Computed values

Zn7Ba2F18 (#2), CB electrons by r2SCAN+SOC → Seebeck coefficient at 300 K (doping 1e+18 per cm³) -404 μV/K, Seebeck coefficient at 300 K (doping 1e+19 per cm³) -213 μV/K, Seebeck coefficient at 300 K (doping 1e+20 per cm³) -68 μV/K
FeSbS (P21/c), electrons by r2SCAN+SOC (remark: The undoped crystal's own electrons and holes change the coefficient by 10 μV/K or more up to 10¹⁸ per cm³ at 600 K and up to 10²⁰ at 900 K, and the second set's often at heavier doping and lower temperature too. Those values hang on the gap, and on giving electrons and holes the same relaxation time. r2SCAN usually makes a gap too narrow) → Seebeck coefficient at 300 K (doping 1e+18 per cm³) -760 μV/K, Seebeck coefficient at 300 K (doping 1e+19 per cm³) -562 μV/K, Seebeck coefficient at 300 K (doping 1e+20 per cm³) -365 μV/K, Seebeck coefficient at 300 K (doping 1e+21 per cm³) -180 μV/K
rubidium tetracyanoplatinate (#74), CB electrons by HSE06+SOC → Seebeck coefficient at 300 K (doping 1e+18 per cm³) -479 μV/K, Seebeck coefficient at 300 K (doping 1e+19 per cm³) -285 μV/K, Seebeck coefficient at 300 K (doping 1e+20 per cm³) -126 μV/K, Seebeck coefficient at 300 K (doping 1e+21 per cm³) -30 μV/K
Hf2CN4 (#164), valence-band holes by r2SCAN+SOC → Seebeck coefficient at 300 K (doping 1e+18 per cm³) 636 μV/K, Seebeck coefficient at 300 K (doping 1e+19 per cm³) 437 μV/K, Seebeck coefficient at 300 K (doping 1e+20 per cm³) 240 μV/K, Seebeck coefficient at 300 K (doping 1e+21 per cm³) 67 μV/K